Computed values

1. intermetallic IrRh in R-3m, No. 166: TM resistivity times mean free path, ρλ (in the basal plane) 3.579 10⁻¹⁶ Ω m², resistivity times mean free path, ρλ (along c) 3.862 10⁻¹⁶ Ω m²
2. intermetallic Ti2TaMo3 in P3m1, No. 156: DFT (PBEsol) resistivity times mean free path, ρλ (in the basal plane) 8.171 10⁻¹⁶ Ω m², resistivity times mean free path, ρλ (along c) 7.527 10⁻¹⁶ Ω m², Poisson's ratio (Hill average) 0.365, longitudinal speed of sound in a polycrystal 5.380 km/s, transverse speed of sound in a polycrystal 2.478 km/s, elastic Debye temperature 331.3 K
3. intermetallic NbPdAl in I4mm, No. 107, in the NbPdGa lattice: DFT (PBEsol) resistivity times mean free path, ρλ (in the basal plane) 13.41 10⁻¹⁶ Ω m², resistivity times mean free path, ρλ (along c) 26.40 10⁻¹⁶ Ω m²
4. Cu2SnSb in R-3m, on the lattice of Au2SnSb: DFT (PBEsol) resistivity times mean free path, ρλ (in the basal plane) 8.290 10⁻¹⁶ Ω m², resistivity times mean free path, ρλ (along c) 13.08 10⁻¹⁶ Ω m²